Within a dielectric-dependent hybrid+SOC, a Ba0.5Sr0.5TiO3/NaTa0.5Nb0.5O3 heterostructure, strained to NdGaO3 (001) is found to have a valence band offset ΔEv (positive if lower in NaTa0.5Nb0.5O3) of 0.607 eV, a calculated bandgap of Ba0.5Sr0.5TiO3 of 3.298 eV and a calculated bandgap of NaTa0.5Nb0.5O3 of 3.965 eV.
CuZnO2 in I41/amd was studied in DFT-LDA, where its calculated electronic band gap equals 0.00 eV.
Within r2SCAN+SOC, BiIn2GaS6 in C2/c, #15 is found to have a SOC-corrected r2SCAN band gap of 1.47 eV.
Within r2SCAN meta-GGA, CsNdP4O12 in P21, #4 (remark: signs depend on the cell's orientation) is found to have an ionic contribution to the electro-optic coefficient r43 of -1.26 pm/V, an ionic contribution to the electro-optic coefficient r32 of -0.65 pm/V, an ionic contribution to the electro-optic coefficient r22 of 0.05 pm/V, an ionic contribution to the electro-optic coefficient r12 of 0.16 pm/V, an ionic contribution to the electro-optic coefficient r63 of -0.16 pm/V and an ionic contribution to the electro-optic coefficient r41 of -0.16 pm/V.
Within r2SCAN+rVV10, Y6AlSb2 in P-62m is found to have a DOS(EF) of 0.69 per eV per atom.
TlAlF4 in C2/c, #15 was studied in r2SCAN meta-GGA, where its compression modulus equals 51 GPa.
Ba4BiAsO in I4mm, #107 was studied in HSE06+SOC, where its thermopower of the undoped material at 600 K assuming DOS-proportional scattering equals -127 μV K⁻¹ and its thermopower of the undoped material at 900 K assuming DOS-proportional scattering equals -106 μV K⁻¹.
Within r2SCAN+rVV10, C9H7FeO4 in P-1, #2 is found to have a me* of 10.00 m_e.
Within r2SCAN meta-GGA, CaCo4Sn4Ge2 in I-42m, #121 is found to have an average spin moment per Co atom including induced moments of 0.09 μB.
SrSnS3 in Cmcm, #63 was studied in r2SCAN meta-GGA, where its cv at 298 K equals 0.383 J g⁻¹ K⁻¹.
Within r2SCAN meta-GGA, a neutral silver-site vacancy in AgPtAsS2 in Cmc21, #36 (in the silver-rich limit) is found to have an E_f of 0.50 eV.
Within r2SCAN+rVV10, SrN2O6(111) (Pa-3) on Zn2PN3(100) (Cmc21) is found to have a work of separation (WoS) of 0.330 J/m2, a shortest distance across the interface of 2.16 Å and an interfacial dipole of -0.460 eV.
Within r2SCAN meta-GGA, RbSi2O4(OH) in Pna21, #33 is found to have a cell volume per atom of 14.2 A^3/atom.
amorphous Sb48Ge5Se47 was studied in r2SCAN+rVV10 (remark: a learned potential made the glass), where its constant-volume specific heat (harmonic approximation, 100 K) equals 0.195 J g⁻¹ K⁻¹, its constant-volume specific heat (harmonic approximation, 150 K) equals 0.222 J g⁻¹ K⁻¹, its constant-volume specific heat (harmonic approximation, 200 K) equals 0.234 J g⁻¹ K⁻¹, its constant-volume specific heat (harmonic approximation, 250 K) equals 0.240 J g⁻¹ K⁻¹, its constant-volume specific heat (harmonic approximation, 300 K) equals 0.243 J g⁻¹ K⁻¹ and its constant-volume specific heat (harmonic approximation, 400 K) equals 0.247 J g⁻¹ K⁻¹.
AgCuHgGeTe4 in Ama2 was studied in PET-OMat-S (machine-learned potential), where its cell volume per atom equals 31.6 A^3/atom.
Within r2SCAN+U+rVV10, CsCd2MnBr8 in P-1, #2 is found to have an electron effective mass mn* (density of states) of 4.6 m_e, a conduction-band effective DOS at room temperature of 2.5e+20 cm^-3, an E(next same-spin CB) − E(lowest CB) of 2.84 eV, a mh of 2.6 m_e, a mh* (DOS) of 4.0 m_e and a NV (300 K) of 2e+20 cm^-3.
Sr3CaO4 in Cmmm, #65 was studied in r2SCAN meta-GGA, where its Sr root mean square displacement (1D RMSD) at 0 K equals 0.038 Å, its Ca root mean square displacement (1D RMSD) at 0 K equals 0.049 Å and its O root mean square displacement (1D RMSD) at 0 K equals 0.061 Å.
Within r2SCAN meta-GGA, Gd(IO3)3 in P21/c is found to have an EFG tensor eigenvalue Vzz for Gd of 11.4 ×10²¹ V/m², an EFG asymmetry parameter η at the Gd site of 0.59, a size of the Gd NMR quadrupolar coupling CQ of 349 MHz and a highest nuclear quadrupole resonance frequency of gadolinium of 184 MHz.
Within r2SCAN meta-GGA, Na3TlO2 in Pnma, #62 is found to have a Fröhlich coupling constant α for electrons of 2.00, a polaron binding energy E_pol (electron) of 98 meV, a polaronic electron mass of 1.1 m_e, a hole polaron coupling constant (Froehlich alpha) of 4.66 and a polaron binding energy for holes of 239 meV.
Within r2SCAN shifted to the HSE06 gap, double perovskite LiLa2ReO6 is found to have a refractive index at 589 nm for light polarized at 46° to a of 1.75, a n (λ = 589 nm, E at 20° to c) of 1.87 and a refractive index for 589 nm light polarised at an angle of 39° to the b-axis of 2.42.
YbZn2As2 in P-3m1, #164 was studied in r2SCAN meta-GGA, where its formation enthalpy equals -0.80 eV per atom.
Within r2SCAN meta-GGA, Cu3ZnF8 in P1 is found to have a phonon contribution to the Helmholtz free energy (T = 50 K) of 48 meV per atom, a phonon contribution to the Helmholtz free energy (T = 100 K) of 45 meV per atom, a phonon contribution to the Helmholtz free energy (T = 200 K) of 30 meV per atom, a phonon contribution to the Helmholtz free energy (T = 298 K) of 7 meV per atom, a phonon contribution to the Helmholtz free energy (T = 600 K) of -105 meV per atom and a phonon contribution to the Helmholtz free energy (T = 1000 K) of -311 meV per atom.
Within Boltzmann equation in r2SCAN, Hg2Be9Te9 in P3m1 (temperature: 300) is found to have a r2SCAN BTE lattice thermal conductivity at room temperature, averaged over x, y and z of 12.73 W/mK, a mean fractional phonon linewidth ⟨Γ/ω⟩ at room temperature from r²SCAN of 0.5 % and a proportion of κL due to wave-like phonon tunnelling at room temperature (Boltzmann equation, r2SCAN) of 1.27 %.
Y2FePuO8 in Cmmm, #65 was studied in HSE06 hybrid DFT, where its calculated smallest direct gap equals 2.72 eV.